First-principles data

Within GFN1-xTB (tight binding), Al2PAs [P3m1] is found to have a cell volume of 85.79 Å³ and a number of formula units Z of 1. Within PBEsol, W3GeSi5 [I4mm, tetragonal] is found to have a conventional cell volume (Z = 2) of 245.1 Å³. HfPd6In [P4/mmm, tetragonal] was studied in PBEsol, where its unit-cell volume equals 124.5 Å³ and its number of formula units Z equals 1. Fe13Co3 [P4/mmm] was studied in PET-OMat-S (machine-learned potential), where its conventional cell volume equals 183.9 Å³ and its number of atoms in the cell equals 16. PtPdNi2Si2 [P3m1] was studied in LDA, where its unit cell volume equals 76.74 Å³ and its number of atoms in the cell equals 6. Within r2SCAN, FePTe [P21/c] is found to have a unit cell volume of 198.9 Å³ and a number of atoms in the cell of 12. Cu2WS4 [P-42c] was studied in r2SCAN+rVV10, where its volume of the unit cell equals 307.7 Å³, its number of formula units Z equals 2 and its volume per atom equals 21.98 Å³. CdLa2SiO6 [R-3, rhombohedral] was studied in PBEsol, where its unit cell volume (hexagonal axes, 30 atoms) equals 365.5 Å³.